Computed values

With r2SCAN+D3(BJ)-ATM, we obtain for AsCsNaRb in No. 186 a unit cell volume of 298.4 Å³ and a number of atoms in the cell of 8.
Calculations on AlCuPt in No. 164 with r2SCAN-L yield a unit cell volume (6 atoms) of 83.15 Å³ and a volume per atom of 13.86 Å³.
With PBE+D3(BJ), we obtain for CuF<sub>4</sub>Li<sub>2</sub> in No. 14 a unit cell volume of 138.8 Å³, a number of atoms in the cell of 14 and a volume per atom of 9.917 Å³.
With vdW-DF-cx, we obtain for Hf<sub>3</sub>N<sub>4</sub>Ti in No. 221 a unit cell volume of 87.78 Å³ and a number of formula units Z of 1.
Calculations on AgCd<sub>2</sub>F<sub>9</sub>Rb<sub>3</sub> in No. 164 with r²SCAN yield a unit cell volume of 255.9 Å³ and a number of formula units Z of 1.
With r²SCAN, we obtain for Na2Sc2Hf5N8 in P-3m1 a unit cell volume (Z = 1) of 219.6 Å³.
Calculations on MgCoSi in P4/nmm with r²SCAN yield a unit cell volume (6 atoms) of 86.70 Å³ and a volume per atom of 14.45 Å³.
Calculations on PrSF in P4/nmm with r²SCAN yield a unit cell volume (Z = 2) of 110.6 Å³.
Calculations on Fe<sub>2</sub>S<sub>4</sub>V in No. 9 with r2SCAN+rVV10 yield a unit cell volume (Z = 4) of 464.8 Å³.
With r²SCAN, we obtain for Bi<sub>2</sub>HgO<sub>4</sub> in No. 12 a unit cell volume (Z = 4) of 476.6 Å³.
With r2SCAN+rVV10, we obtain for C<sub>18</sub>H<sub>24</sub>K<sub>2</sub>O<sub>8</sub>S<sub>2</sub> in No. 2 a unit cell volume (54 atoms) of 520.6 Å³ and a volume per atom of 9.640 Å³.
Calculations on EuGa<sub>2</sub>Lu in No. 57 with PBE+U yield a unit cell volume (16 atoms) of 382.2 Å³.